Computed values

## matlockite-type BaFCl [P4/nmm, no. 129]
AM05 results
unit cell volume (6 atoms): 139.4 Å³

## BaB$_2$Se$_6$ [Cmce, no. 64]
HSE06+D3 results
unit cell volume: 851.0 Å³
number of formula units Z: 4

## delta-TiN
GFN1-xTB (tight binding) results
unit cell volume: 73.40 Å³
number of formula units Z: 4
volume per atom: 9.175 Å³

## SrVO3 [I4/mcm]
r²SCAN+U results
unit cell volume (Z = 4): 229.8 Å³
volume per atom: 11.49 Å³